## tetragonal C₅H₅NO in No. 92
HSE06+D3 results
cell volume V (Z = 4): 446.4 Å³